{"formula": "Mg2TiPt9", "sg": "P4/mmm, tetragonal", "xc": "DFT (r2SCAN)", "real permittivity ε′ at 633 nm": -0.12, "imaginary part of the dielectric function at 633 nm": 47}
{"formula": "potassium metaarsenate", "sg": "P-1, triclinic", "xc": "hybrid DFT (HSE06)", "computed E_g [eV]": 5.36}